DFT results

crystal  symmetry  functional  result
RbKAgP  Ama2  PBEsol  volume of the unit cell 462.2 Å³; number of atoms in the cell 16; volume per atom 28.89 Å³
Nb4W3Mo2  P-3m1, #164  HSE06  unit cell volume 148.3 Å³; number of atoms in the cell 9
In2Bi2S5  P-3m1, #164  r2SCAN+D4  volume of the unit cell (9 atoms) 220.2 Å³
ZrTi2Ge  P4_2/n, #86  r2SCAN  unit-cell volume (32 atoms) 593.0 Å³